First-principles data

r2SCAN meta-GGA gives Mg2Sn9O13 [C2/m] an average net Bader charge per Mg atom of 1.76 e, an average net Bader charge per Sn atom of 1.59 e and an average net Bader charge per O atom of -1.37 e.

r2SCAN meta-GGA gives Ba2PdZn3Ge4 [P-4m2] an average net Bader charge per Ba atom of 1.24 e, an average net Bader charge per Pd atom of -0.58 e, an average net Bader charge per Zn atom of 0.06 e and an average net Bader charge per Ge atom of -0.52 e.